First-principles data

| crystal | functional | remark | result |
|---|---|---|---|
| K2S(110) on a BaSnO3(110) substrate | r2SCAN+rVV10 | - | work of separation 1.08 J/m²; shortest distance across 2.43 Å; interface dipole -2.30 eV |
| LaB6(111) on a NaBiO3(0001) substrate | r2SCAN+rVV10 | this method failed a lab check: work of separation | work of separation 4.34 J/m² |
| BeAl2O4(100) on a hexagonal MoS2(0001) substrate | r2SCAN+rVV10 | - | work of separation 0.62 J/m²; shortest distance across 2.46 Å; interface dipole 0.58 eV |
| P42/mnm CoGa3(001) on C2/c Li3TaO4(001) | r2SCAN+rVV10 | this method failed a lab check: work of separation | work of separation 1.14 J/m² |
| Ag2ZnSnS4(001) on a CuScO2(11-20) substrate | r2SCAN+rVV10 | - | work of separation 0.784 J/m²; shortest distance across 2.32 Å; interface dipole 0.476 eV |
| P312 SrGeTeO6(11-22) on Cmc21 Ag5SbS4(110) | r2SCAN+rVV10 | - | work of separation 0.70 J/m²; shortest distance across 2.16 Å; interface dipole -0.18 eV |
| monoclinic ZrO2(110) on a LiNbO3(11-20) substrate | r2SCAN+rVV10 | - | work of separation 2.11 J/m²; shortest distance across 1.93 Å; interface dipole -0.91 eV |
| Fd-3m HfMo2(110) on P-3m1 Ag2F(01-11) | r2SCAN+rVV10 | - | work of separation 3.31 J/m²; shortest distance across 2.00 Å; contact potential -0.482 eV |
| Li(100) on a CaZnF4(001) substrate | r2SCAN+rVV10 | this method failed a lab check: work of separation | work of separation 1.47 J/m² |
| CuAu3(100) on a TiO(20-1) substrate | r2SCAN+rVV10 | - | work of separation 2.53 J/m²; shortest distance across 2.48 Å; contact potential 2.14 eV |
| Pt2Si(101) (ThH2 structure)/RuAl(110) interface | r2SCAN+rVV10 | this method failed its lab check | work of separation 3.29 J/m²; work of adhesion (at most twice the metal's surface energy) 3.29 J/m²; contact angle 77 degrees |
| BiOCl(001) (matlockite structure)/Ni(111) interface | r2SCAN+rVV10 | this method failed a lab check: a work of adhesion's change between two substrates | work of separation 0.500 J/m²; work of adhesion (at most twice the metal's surface energy) 0.505 J/m²; contact angle 143 degrees |